Calculated properties

Crystal, Space group, Method, Remark, Result
BaF₆LiV, C2, r²SCAN+U, -, shortest V–F distance 1.93 angstrom; shortest Li–F distance 2.02 angstrom; shortest Ba–F distance 2.59 angstrom
"cubic Co(100) contact to rhombohedral InF₃(101̄4), coincidence cell 2", -, r²SCAN+rVV10 with HSE06 band edges, this method failed a lab check: a barrier's change between two metals on one substrate, Schottky barrier to the conduction band 1.52 eV; Schottky barrier to the valence band 4.92 eV
Na2Cd2IrO6, C2/m, r²SCAN shifted to the HSE06 gap, -, "calculated offset of the absorption onset above the band gap 0.06 eV; optical absorption edge at 10 μm⁻¹ (direct transitions only) 1.83 eV; absorption coefficient at 589 nm from direct transitions 57 per μm; ideal solar cell efficiency η (thickness L = 0.5 μm, direct absorption) 28.8 %"
LaRhSi₂Tl₄, P4/mmm, DFT-r2SCAN, -, E_f -0.1 eV atom⁻¹